{"formula": "Zr4NiSn", "sg": "P4/mcc", "xc": "r²SCAN", "states at the Fermi level per eV per atom of its element (Zr 4d)": 0.99, "states at the Fermi level per eV per atom of its element (Ni 3d)": 0.52, "states at the Fermi level per eV per atom of its element (Sn 5s)": 0.030, "states at the Fermi level per eV per atom of its element (Sn 5p)": 0.16}
{"formula": "IrZr₂Hf", "sg": "#121", "xc": "r²SCAN", "states at the Fermi level per eV per atom of its element (Hf 5d)": 0.88, "states at the Fermi level per eV per atom of its element (Zr 4d)": 1.05, "states at the Fermi level per eV per atom of its element (Ir 5d)": 0.27}
{"formula": "CaYRh4Ge4", "sg": "P4/mmm", "xc": "r²SCAN", "states at the Fermi level per eV per atom of its element (Ca 3d)": 0.24, "states at the Fermi level per eV per atom of its element (Y 4d)": 0.86, "states at the Fermi level per eV per atom of its element (Rh 4d)": 0.39, "states at the Fermi level per eV per atom of its element (Ge 4s)": 0.031, "states at the Fermi level per eV per atom of its element (Ge 4p)": 0.22}
{"formula": "chromium gallium carbide", "sg": "#166", "xc": "r²SCAN", "states at the Fermi level per eV per atom of its element (Cr 3d)": 0.68, "states at the Fermi level per eV per atom of its element (Ga 4s)": 0.010, "states at the Fermi level per eV per atom of its element (Ga 4p)": 0.17, "states at the Fermi level per eV per atom of its element (C 2p)": 0.092}
{"formula": "GaCu₃Te₄", "sg": "#160", "xc": "r²SCAN+rVV10", "states at the Fermi level per eV per atom of its element (Cu 3d)": 0.38, "states at the Fermi level per eV per atom of its element (Ga 4s)": 0.057, "states at the Fermi level per eV per atom of its element (Ga 4p)": 0.072, "states at the Fermi level per eV per atom of its element (Te 5s)": 0.017, "states at the Fermi level per eV per atom of its element (Te 5p)": 0.68}
{"formula": "InNi₂Tb₂", "sg": "#65", "xc": "r²SCAN", "states at the Fermi level per eV per atom of its element (Tb 5d)": 0.50, "states at the Fermi level per eV per atom of its element (Ni 3d)": 0.40, "states at the Fermi level per eV per atom of its element (In 5s)": 0.041, "states at the Fermi level per eV per atom of its element (In 5p)": 0.44}
{"formula": "NiV₁₂Si₃", "sg": "#47", "xc": "r²SCAN", "states at the Fermi level per eV per atom of its element (V 3d)": 1.16, "states at the Fermi level per eV per atom of its element (Ni 3d)": 0.53, "states at the Fermi level per eV per atom of its element (Si 3p)": 0.17}
{"formula": "AlSrBa₂Ge₂", "sg": "#72", "xc": "r²SCAN", "states at the Fermi level per eV per atom of its element (Ba 5d)": 0.46, "states at the Fermi level per eV per atom of its element (Sr 4d)": 0.35, "states at the Fermi level per eV per atom of its element (Al 3p)": 0.11, "states at the Fermi level per eV per atom of its element (Ge 4s)": 0.013, "states at the Fermi level per eV per atom of its element (Ge 4p)": 0.095}
{"formula": "BiRhBaSb", "sg": "#129", "xc": "r²SCAN+rVV10", "states at the Fermi level per eV per atom of its element (Ba 5d)": 0.62, "states at the Fermi level per eV per atom of its element (Rh 4d)": 1.05, "states at the Fermi level per eV per atom of its element (Bi 6s)": 0.018, "states at the Fermi level per eV per atom of its element (Bi 6p)": 0.44, "states at the Fermi level per eV per atom of its element (Sb 5s)": 0.009, "states at the Fermi level per eV per atom of its element (Sb 5p)": 0.57}
{"formula": "Th6Si2PTe3", "sg": "C2/m", "xc": "r²SCAN+rVV10", "states at the Fermi level per eV per atom of its element (Th 6d)": 0.70, "states at the Fermi level per eV per atom of its element (Th 5f)": 0.30, "states at the Fermi level per eV per atom of its element (Si 3p)": 0.051, "states at the Fermi level per eV per atom of its element (P 3p)": 0.029, "states at the Fermi level per eV per atom of its element (Te 5s)": 0.004, "states at the Fermi level per eV per atom of its element (Te 5p)": 0.060}
{"formula": "Rh5Ir4", "sg": "I4/mmm", "xc": "r²SCAN", "states at the Fermi level per eV per atom of its element (Rh 4d)": 0.88, "states at the Fermi level per eV per atom of its element (Ir 5d)": 0.92}
{"formula": "Ga₇Y₂", "sg": "#164", "xc": "r²SCAN", "states at the Fermi level per eV per atom of its element (Y 4d)": 0.40, "states at the Fermi level per eV per atom of its element (Ga 4s)": 0.065, "states at the Fermi level per eV per atom of its element (Ga 4p)": 0.17}
{"formula": "Ag3Au2In2", "sg": "C2/m", "xc": "r²SCAN", "states at the Fermi level per eV per atom of its element (Ag 4d)": 0.044, "states at the Fermi level per eV per atom of its element (Au 5d)": 0.073, "states at the Fermi level per eV per atom of its element (In 5s)": 0.12, "states at the Fermi level per eV per atom of its element (In 5p)": 0.38}
{"formula": "AgGdTlTe₃", "sg": "#63", "xc": "r²SCAN+rVV10", "states at the Fermi level per eV per atom of its element (Tl 6s)": 0.18, "states at the Fermi level per eV per atom of its element (Tl 6p)": 0.045, "states at the Fermi level per eV per atom of its element (Ag 4d)": 0.20, "states at the Fermi level per eV per atom of its element (Gd 5d)": 0.18, "states at the Fermi level per eV per atom of its element (Gd 4f)": 0.064, "states at the Fermi level per eV per atom of its element (Te 5s)": 0.006}
{"formula": "La₈Te", "sg": "#189", "xc": "r²SCAN", "states at the Fermi level per eV per atom of its element (La 5d)": 1.21, "states at the Fermi level per eV per atom of its element (La 4f)": 0.12, "states at the Fermi level per eV per atom of its element (Te 5s)": 0.014, "states at the Fermi level per eV per atom of its element (Te 5p)": 0.14}
{"formula": "Ga₆Ni₆La", "sg": "#71", "xc": "r²SCAN", "states at the Fermi level per eV per atom of its element (La 5d)": 0.58, "states at the Fermi level per eV per atom of its element (La 4f)": 0.071, "states at the Fermi level per eV per atom of its element (Ni 3d)": 0.59, "states at the Fermi level per eV per atom of its element (Ga 4s)": 0.038, "states at the Fermi level per eV per atom of its element (Ga 4p)": 0.35}